{"formula": "Zn2AsI", "sg": "I-42d, no. 122", "case": "temperature: 300", "xc": "PBEsol", "c-axis lattice thermal conductivity at room temperature (BTE, PBEsol) [W/m·K]": 1.56}